formula, space group, case, functional, remark, result
Hf4Ti2CN5, "P1, No. 1", "neutral C_N center (site 3 of 5), 24-atom host supercell", r2SCAN+SOC, -, density of states within about 0.4 eV of the Fermi level 0.292 states/eV per atom
Ca2MgZnN, "P4/mmm, No. 123", -, r2SCAN, -, absorption of a small sphere in water (400 to 700 nm) 24 μm²/μm³; absorption of a small sphere in water (700 to 1350 nm) 17 μm²/μm³
Mg2CrWO6, P1, -, r2SCAN+U, -, distance to the next valence band of its spin 1.24 eV
CoGa2, "P4/mmm, No. 123", -, r2SCAN, not an altermagnet, spin polarisation of a current along its best direction 0.00 %; largest altermagnetic splitting 0.00 eV; mean altermagnetic splitting 0.000 eV
Sb2Se, "P-3m1, No. 164", -, HSE06, without spin-orbit coupling, computed band gap 0.00 eV
ScCu3In2O6, P-3m1, -, PBEsol, -, elastic constant C33 357.4 GPa; elastic constant C44 18.55 GPa; Poisson's ratio (Hill average) 0.368; longitudinal speed of sound in a polycrystal 5.742 km/s; transverse speed of sound in a polycrystal 2.621 km/s; elastic Debye temperature 371.6 K
MgGa8Al2, "P-1, No. 2", -, r2SCAN, -, plasma frequency 8.26 eV; rms Fermi velocity 11.3 ×10⁵ m/s; resistivity times mean free path 8.64 ×10⁻¹⁶ Ω m²; lowest plasma frequency 7.69 eV; highest plasma frequency 8.87 eV; resistivity times mean free path along best axis 7.80 ×10⁻¹⁶ Ω m²
NaLaScSbO6, "Pc, No. 7", -, r2SCAN, -, quadrupole coupling size (La) 56.0 MHz; highest NQR line (La) 11.8 MHz; field gradient Vzz (Sc) 0.36 ×10²¹ V/m²; field gradient's asymmetry (Sc) 0.17; quadrupole coupling size (Sc) 1.89 MHz; highest NQR line (Sc) 0.403 MHz
C2ClNO, P-1, -, r2SCAN+D3(BJ), -, lowest optical phonon at the zone centre (negative if imaginary) 55.86 cm⁻¹
orthorhombic SrCO3(100)/tetragonal Ga2Te5(101) junction, -, -, r2SCAN+rVV10 with HSE06 band edges, -, valence offset (film less substrate) -2.66 eV; conduction offset (film less substrate) 2.24 eV
HfZrIr2Sb2, "Pm, No. 6", -, r2SCAN, -, distance to the next valence band 0.00 eV
(1 1 0)-oriented C7H9BrCuN surface, "C2/c, No. 15", "terminated by half a layer of H, with H (out of CH), CH (out of C2H), H, H, half a layer of C, C, C (out of C2H), C (out of CH), 3 H, C, half a layer of H and C beneath", r2SCAN+rVV10, -, tensile surface stress averaged over directions 0.1 N/m